Computed values

LiPdCl4 (P-1) was studied in r2SCAN+rVV10, where its cell volume V equals 125.3 Å³, its number of formula units Z equals 1 and its volume per atom equals 20.89 Å³. Within r2SCAN meta-GGA, Ga4NP2As (Pmm2) is found to have a cell volume V of 146.0 Å³, a number of atoms in the cell of 8 and a volume per atom of 18.25 Å³. Within r2SCAN+rVV10, SrZn2Bi2 (I4/mmm) is found to have a cell volume V (10 atoms) of 268.6 Å³. Within DFT (PBE), Ba2SrPbTi4O12 (Cm) is found to have a cell volume V of 522.1 Å³ and a number of atoms in the cell of 40. Li2Ag2Sn (R-3m) was studied in r2SCAN meta-GGA, where its cell volume V (hexagonal axes, Z = 3) equals 264.8 Å³. Sr2CuGa (R3m) was studied in DFT (PBEsol), where its cell volume V (hexagonal axes, Z = 3) equals 384.1 Å³. BiSb (Fm-3m) was studied in AM05, where its cell volume V (Z = 4) equals 254.0 Å³. Within HSE06 hybrid DFT, Rb2K2Ag2AsP (Pm) is found to have a cell volume V of 249.6 Å³ and a number of formula units Z of 1. Within rVV10, C10H10AgN2S8 (P-1) is found to have a cell volume V (Z = 2) of 812.4 Å³. TaNbAl6 (C2/m) was studied in PET-OMat-S (machine-learned potential), where its cell volume V equals 256.2 Å³, its number of formula units Z equals 2 and its volume per atom equals 16.02 Å³. Within BLYP, Bi3(TeO6)(BO3) (P63) is found to have a cell volume V of 427.3 Å³, a number of atoms in the cell of 28 and a volume per atom of 15.26 Å³. Within PBE0+SOC, AgLiIn2Se4 (I-4) is found to have a cell volume V of 435.9 Å³, a number of atoms in the cell of 16 and a volume per atom of 27.25 Å³. Na2ReBr6 (Fm-3m) was studied in r2SCAN+rVV10, where its cell volume V equals 1052 Å³ and its number of atoms in the cell equals 36. 2H-SiC was studied in SevenNet-l3i5 (machine-learned potential), where its cell volume V equals 42.00 Å³ and its number of atoms in the cell equals 4. LaOI (P4/nmm) was studied in DFT (PBEsol), where its cell volume V (Z = 2) equals 155.5 Å³. Within DFT-LDA, Hf2CN (P4/mmm) is found to have a cell volume V of 46.23 Å³ and a number of atoms in the cell of 4. La4AsPBr4 (C2/m) was studied in rVV10, where its cell volume V (20 atoms) equals 647.1 Å³. Hf9ZrInGa3C6Sb (P3m1) was studied in r2SCAN meta-GGA, where its cell volume V equals 342.3 Å³ and its number of atoms in the cell equals 21. Au9AlSn2 (P4/mmm) was studied in DFT (PBEsol), where its cell volume V (Z = 1) equals 214.0 Å³. SnZnSe2 (P-6m2) was studied in r2SCAN+rVV10+SOC, where its cell volume V (Z = 2) equals 243.1 Å³. Within DFT (PBEsol), V4CdO10 (Amm2) is found to have a cell volume V of 441.5 Å³ and a number of formula units Z of 2. MgCd2ZnSe4 (Imm2) was studied in DFT (PBEsol), where its cell volume V (32 atoms) equals 838.1 Å³. Within TPSS, GeSi3 (R3m) is found to have a cell volume V (hexagonal axes, 12 atoms) of 252.1 Å³. Ba2CuO2Br2 (P21/m) was studied in r2SCAN+rVV10, where its cell volume V (Z = 2) equals 331.0 Å³.